Compound, Space group, Method, Result
Pt2Rh, "P-3m1, no. 164", MS0, cell volume V (3 atoms) 43.02 Å³
Br5NaTl4, "Immm, no. 71", r²SCAN+rVV10, unit cell volume 675.4 Å³; number of formula units Z 2
BeHg4Se5, I-4, DFT (r2SCAN), conventional cell volume (Z = 2) 530.6 Å³
AlCo4NiPt4, "Cmmm, no. 65", DFT (r2SCAN), volume of the conventional unit cell 261.8 Å³; number of formula units Z 2
ZnSiN2, R-3m, SevenNet-l3i5 (machine-learned potential), volume of the unit cell (hexagonal axes) 106.5 Å³; number of formula units Z 3
hexagonal Pd2Ge, P-62m, DFT (r2SCAN), volume of the conventional unit cell 135.7 Å³; number of formula units Z 3
AlSb2Sc6, "P-62m, no. 189", DFT (r2SCAN), cell volume V (9 atoms) 209.8 Å³
In3Al3As2Sb4, P3m1, DFT (r2SCAN), volume of the conventional unit cell 360.9 Å³; number of atoms in the cell 12
LuOsV, "Imma, no. 74", DFT (r2SCAN), unit cell volume 206.6 Å³; number of atoms in the cell 12; volume per atom 17.22 Å³
NbS2, R-3m, GFN1-xTB (tight binding), unit cell volume (hexagonal axes) 144.6 Å³; number of atoms in the cell 9; volume per atom 16.06 Å³
BrZr, "R-3m, no. 166", rev-vdW-DF2, unit cell volume (hexagonal axes) 299.4 Å³; number of formula units Z 6; volume per atom 24.95 Å³
O6Pb2SnTi, "Pmm2, no. 25", MACE-MPA-0+D3(BJ) (machine-learned potential), unit cell volume (10 atoms) 133.5 Å³
TeTi, "Pnma, no. 62", SevenNet-l3i5 (machine-learned potential), unit cell volume 172.4 Å³; number of formula units Z 4
GaInO4Zn, "R3m, no. 160", DFT (PBEsol), "conventional cell volume (hexagonal axes, Z = 3) 245.9 Å³; volume per atom 11.71 Å³"
ReSTe, "F-43m, no. 216", SevenNet-0 (machine-learned potential), cell volume V 1095 Å³; number of atoms in the cell 48
GeNi3Pd3Si2, "Pm, no. 6", DFT (PBEsol), unit-cell volume 114.6 Å³; number of atoms in the cell 9